Computed values

tetragonal MgCdTe2 [P-4m2], vacant Mg site, under the most favorable growth conditions for the defect / r2SCAN+rVV10 with HSE06 band edges (remark: further charges may be stable) / formation energy at the VBM for charge state +3 1.61 eV / formation energy at the VBM for charge state +2 1.50 eV / formation energy at the VBM for charge state 0 2.24 eV / formation energy at the VBM for charge state -1 2.58 eV / formation energy at the VBM for charge state -2 3.75 eV
cubic La2ZnAl [Fm-3m] / r2SCAN meta-GGA / unscreened Drude plasma energy 3.09 eV / energy of the lowest-lying plasmon 11.83 eV / localized surface plasmon resonance quality factor −ε_1/ε_2 at 633 nm 0.06 / solar absorptance α_s (opaque) 39 % / daylight transmittance of a 10 nm film 18 % / average imaginary part of the interband relative permittivity (800–2500 nm) 37
Fd-3m C(110)/Fd-3m La2Hf2O7(110) interface / r2SCAN+rVV10 / shortest interatomic distance across the interface 1.38 angstrom
monoclinic V5W2Mo4 [C2/m] / r2SCAN meta-GGA / absorption cross section per unit volume of a small sphere in water from 400 to 700 nm 10 μm²/μm³ / absorption cross section per unit volume of a small sphere in water from 700 to 1350 nm 4.0 μm²/μm³
monoclinic TiGe3O8 [C2/m] / rVV10 / computed E_g^dir 1.930 eV
Y3HfZr2P6 [C2/m] / PET-MAD-S 1.6 (machine-learned potential) / arithmetic mean of the Voigt and Reuss shear moduli 60.97 GPa / isotropic Young's modulus in the Voigt–Reuss–Hill (VRH) scheme 152.8 GPa / highest zone-center phonon frequency of the computed cell 323.2 1/cm / mixing energy relative to YHfP2 and YZrP2 in the R-3m structure -1.004 meV/atom / Poisson's ratio (Hill) 0.253 / longitudinal acoustic velocity (polycrystalline average) 5.784 km/s
orthorhombic LiVO2(TeO3) [P2_12_12_1], Sb replacing Te / r2SCAN with HSE06 band edges / (+1/-1) transition level above the valence band 1.73 eV / (+1/-1) transition level below the conduction band 2.29 eV
monoclinic ZnSnO3 [C2/m] / HSE06 hybrid DFT / computed band-gap energy 3.26 eV; vs experiment: ZnSnO3 (phase not stated): band gap = 3.5 eV (1e+20 carriers per cm³)
orthorhombic Ru4Si3 [Pnma] / r2SCAN meta-GGA / Ru 4d PDOS at E_F (states/eV/Ru atom) 0.54 / Si 3p PDOS at E_F (states/eV/Si atom) 0.096
trigonal RbLiHfF6 [P-31c] / r2SCAN shifted to the HSE06 gap / ordinary-ray index of refraction at a wavelength of 589 nm 1.42 / n (E ∥ c, λ = 589 nm) 1.41
monoclinic K2W2O7(010) surface [P2_1/c], film 20.6 angstroms in thickness / r2SCAN meta-GGA / specific surface energy 0.22 J/m2
tetragonal Zn2InGa2 [P4/mbm] / r2SCAN meta-GGA / absorption cross section per unit volume of a small sphere in water from 400 to 700 nm 2.3 μm²/μm³ / absorption cross section per unit volume of a small sphere in water from 700 to 1350 nm 0.50 μm²/μm³
tetragonal Ag4Cd3Al [P4/mmm] / r2SCAN meta-GGA / average energy of a set of vacancies 0.19 eV
hexagonal Zr3NiRu2Ga3 [P-62m] / r2SCAN meta-GGA / unscreened Drude plasma energy 3.33 eV / lowest of the three principal unscreened plasma energies 2.23 eV / energy of the lowest-lying plasmon 16.72 eV / solar absorptance α_s (opaque) 43 % / daylight transmittance of a 10 nm film 20 % / hyperbolic window width 0.00 eV
orthorhombic CrB / r2SCAN meta-GGA / imaginary part of the interband dielectric function at 3 eV 14 / imaginary part of the interband dielectric function at 5 eV 11
orthorhombic Cs2Pt3Po4 [Fmmm] / r2SCAN+rVV10 shifted to the HSE06 gap / computed absorption threshold measured from the band-gap energy 0.12 eV / photon energy at which the direct absorption coefficient reaches 10 μm⁻¹ 1.80 eV / absorption coefficient at 589 nm from direct transitions 25 per μm / theoretical maximum power conversion efficiency of a 0.5 μm thick solar cell from direct absorption 28.4 %